Simulation summary

| formula | system | method | E_b^exc of the direct-exciton ground state [eV] | lowest bright exciton energy [eV] | real part of the complex refractive index at 589 nm with excitonic effects | experiment |
|---|---|---|---|---|---|---|
| r-BN | uniaxial strain ∥ [11-20]: +2% | HSE06+BSE | 0.818 | 5.099 | 2.221 | unstrained BN (hBN, P63/mmc): exciton binding energy 149 meV (single crystal, optical absorption and cathodoluminescence); unstrained BN (phase not stated): refractive index 2.117 (at 589 nm, cation coordination 4, mean if anisotropic) |